Computed values

Calculations on AgGaTe2 [I-42d] with r2SCAN, static, by perturbation theory yield a powder-averaged static d of 162.399 pm/V and a largest static d for like polarisations of 221.88 pm/V.